DFT results

Cd2HgSTe2 (P3m1) by PET-MAD-S 1.6 (machine-learned potential) -> volume of the unit cell (Z = 1) 191.5 Å³